First-principles data

formula  symmetry  functional  energy above hull [meV/atom]  cohesive energy [eV/atom]  states at Fermi level [per eV per atom]  unenhanced Sommerfeld coefficient [mJ/(mol K²)]  density [g/cm³]
AgS  Cmcm  r2SCAN  37  2.98  0.31  1.48  5.29
As2Ba2Ga2P  C2/m  r2SCAN+rVV10  112  3.76  0.15  2.52  5.28